Simulation summary

triclinic Na2Ba3Ca5B6N12 (P-1) by r2SCAN -> unit cell volume 424.2 Å³, number of formula units Z 1, volume per atom 15.15 Å³